Computed values

formula & symmetry & method & calculated bandgap [eV] \\
\hline
CsRbS & P6_3/mmc, #194 & TASK & 4.38 \\